First-principles data

RbCsGeOSe₂ (P1̄, triclinic) by r2SCAN+rVV10 -> hole eff. mass (25° from [11̄1]) 1.5 m_0, hole eff. mass (13° from [101̄]) 5.0 m_0, hole eff. mass (15° from [111]) 18 m_0